Simulation summary

ZrMnCoGe [F-43m], +3% biaxial strain in the (001) plane, other dimensions held by r²SCAN => softest optical mode frequency at q = 0 (negative if unstable) 166.0 cm⁻¹
H5NCl2 [Imm2] by PET-MAD-S 1.6+D3(BJ) (machine-learned potential) => softest optical mode frequency at q = 0 (negative if unstable) 87.81 cm⁻¹
KAuS [Pnma] by GGA-PBEsol => softest optical mode frequency at q = 0 (negative if unstable) 19.55 cm⁻¹
In3Al2P3As2 [Imm2], +1% biaxial strain in the (001) plane by PET-MAD-S 1.6 (machine-learned potential) => softest optical mode frequency at q = 0 (negative if unstable) 49.47 cm⁻¹
BaRaPd2O6 [P3m1] by GGA-PBEsol => softest optical mode frequency at q = 0 (negative if unstable) 73.34 cm⁻¹, average ε_∞ 5.694, long-wavelength refractive index n_∞ averaged over polarisation directions 2.386, linear birefringence (e-ray index minus o-ray index) 0.654
Li3LuBr6 [R3] by SevenNet-l3i5 (machine-learned potential) => softest optical mode frequency at q = 0 (negative if unstable) 52.30 cm⁻¹
SrSb2SnO6 [R3], +3% uniaxial strain along [0001] by r²SCAN (remark: doubtful) => softest optical mode frequency at q = 0 (negative if unstable) 54.31 cm⁻¹, average ε_∞ 3.487, long-wavelength refractive index n_∞ averaged over polarisation directions 1.867, linear birefringence (e-ray index minus o-ray index) -0.034
Zr2InC [R-3m] by GGA-PBEsol => softest optical mode frequency at q = 0 (negative if unstable) 88.99 cm⁻¹, phonon-limited basal-plane resistivity at 300 K 11.91 uOhm cm, c-axis electron-phonon resistivity at 300 K 42.35 uOhm cm, λ_ep 0.207, mean free path l_e of conduction electrons at 300 K 12.85 nm